Computed values

Calculations on Fe7Ti5O18 (space group No. 1) with r2SCAN+U shifted to the HSE06 gap yield a long-wavelength index of refraction of 2.38, a high-frequency dielectric constant of 5.66, an index of refraction n for 589 nm light of 2.47, a Δn (long-wavelength limit) of 0.174, a birefringence at 589 nm of 0.210 and a direct-transition absorption onset at α = 1 × 10⁴ cm⁻¹ of 1.53 eV.
With r2SCAN shifted to the HSE06 gap, we obtain for RbFeH4 (space group No. 12) a long-wavelength index of refraction of 2.62, a high-frequency dielectric constant of 6.85, a Δn (long-wavelength limit) of 1.755, a birefringence at 589 nm of 0.820 and a direct-transition absorption onset at α = 1 × 10⁴ cm⁻¹ of 0.93 eV.
Calculations on CsDyMgCl6 (space group No. 149) with r2SCAN+rVV10 shifted to the HSE06 gap yield a long-wavelength index of refraction of 1.62, a high-frequency dielectric constant of 2.62, an index of refraction n for 589 nm light of 1.64, a Δn (long-wavelength limit) of 0.005, a birefringence at 589 nm of 0.006 and a ν_d of 45.
Calculations on GaPSe2S2 (space group No. 1) with r2SCAN+rVV10 shifted to the HSE06 gap yield a long-wavelength index of refraction of 2.49, a high-frequency dielectric constant of 6.18, an index of refraction n for 589 nm light of 2.63, a Δn (long-wavelength limit) of 0.093, a birefringence at 589 nm of 0.106 and a ν_d of 13.
Calculations on YGaO3 (space group No. 15) with r2SCAN shifted to the HSE06 gap yield a long-wavelength index of refraction of 1.84, a high-frequency dielectric constant of 3.37, an index of refraction n for 589 nm light of 1.86, a Δn (long-wavelength limit) of 0.052, a birefringence at 589 nm of 0.055 and a ν_d of 46.
With r2SCAN+U shifted to the HSE06 gap, we obtain for MgNiSnO4 (space group Imma) a long-wavelength index of refraction of 1.87, a high-frequency dielectric constant of 3.49, an index of refraction n for 589 nm light of 1.90, a Δn (long-wavelength limit) of 0.029, a birefringence at 589 nm of 0.030 and a ν_d of 37.
With r2SCAN+rVV10 shifted to the HSE06 gap, we obtain for scandium(III) telluride (Sc2Te3) (space group No. 166) a long-wavelength index of refraction of 3.17, a high-frequency dielectric constant of 10.0, an index of refraction n for 589 nm light of 4.18, a Δn (long-wavelength limit) of 0.257, a birefringence at 589 nm of 0.548 and a direct-transition absorption onset at α = 1 × 10⁴ cm⁻¹ of 1.91 eV.
With r2SCAN+rVV10 shifted to the HSE06 gap, we obtain for CsErS2 (space group No. 166) a long-wavelength index of refraction of 2.17, a high-frequency dielectric constant of 4.72, an index of refraction n for 589 nm light of 2.27, a Δn (long-wavelength limit) of 0.048, a birefringence at 589 nm of 0.060 and a ν_d of 16.